Simulation summary

Q: What does a switching path (energies and Berry phases in r²SCAN+rVV10) give for MoO3·H2O (space group P2_1)?
A: The ideal switching field is 16.7 MV/cm.

Q: What does a symmetry test for polarity (on r²SCAN+rVV10's structure) give for Al4CrO5(OH)5 (space group P2_1/m)?
A: The ideal switching field is 0.0 MV/cm.